First-principles data

[r2SCAN+U] CaYNiO₄ (space group I4mm, no. 107): width of hyperbolic range = 0.24 eV, mean interband ε2 from 800 to 2500 nm = 4.1
[r2SCAN] YScRh₂Ga₄ (space group Amm2, no. 38): width of hyperbolic range = 0.00 eV, mean interband ε2 from 800 to 2500 nm = 28
[r2SCAN] La₄Au₅Ge₂ (space group P2/m, no. 10): width of hyperbolic range = 0.00 eV, mean interband ε2 from 800 to 2500 nm = 32
[r2SCAN] Ba₂Au₆GeSb (space group C2/m, no. 12): width of hyperbolic range = 0.00 eV, mean interband ε2 from 800 to 2500 nm = 37
[r2SCAN] La2Ir3AgSn4 (space group P-4m2): width of hyperbolic range = 0.00 eV, mean interband ε2 from 800 to 2500 nm = 39
[r2SCAN] BaPdIn₄ (space group Pmma, no. 51): width of hyperbolic range = 0.00 eV, mean interband ε2 from 800 to 2500 nm = 40
[r2SCAN] NiAuSn₂ (space group Pmmn, no. 59): width of hyperbolic range = 0.00 eV, mean interband ε2 from 800 to 2500 nm = 47
[r2SCAN] Zn (space group C2/m): width of hyperbolic range = 0.00 eV, mean interband ε2 from 800 to 2500 nm = 22
[r2SCAN] Na8BaSr3 (space group P3m1): width of hyperbolic range = 0.00 eV, mean interband ε2 from 800 to 2500 nm = 20
[r2SCAN] Sr2Zn5Ga3 (space group P-4m2): width of hyperbolic range = 0.00 eV, mean interband ε2 from 800 to 2500 nm = 32
[r2SCAN] Zr₂TaAg (space group Pmmm, no. 47): width of hyperbolic range = 0.00 eV, mean interband ε2 from 800 to 2500 nm = 45
[r2SCAN] Rh₃IrZn₄ (space group P4/mmm, no. 123): width of hyperbolic range = 0.00 eV, mean interband ε2 from 800 to 2500 nm = 13
[r2SCAN] SrLa2Au (space group P4mm): width of hyperbolic range = 0.00 eV, mean interband ε2 from 800 to 2500 nm = 36
[r2SCAN] Ba₂RhAuGa (space group P4/nmm, no. 129): width of hyperbolic range = 0.00 eV, mean interband ε2 from 800 to 2500 nm = 29
[r2SCAN] Y₆Ru₅Ga (space group Immm, no. 71): width of hyperbolic range = 0.00 eV, mean interband ε2 from 800 to 2500 nm = 46
[r2SCAN] Ca2AgZn3 (space group Cm): width of hyperbolic range = 0.00 eV, mean interband ε2 from 800 to 2500 nm = 41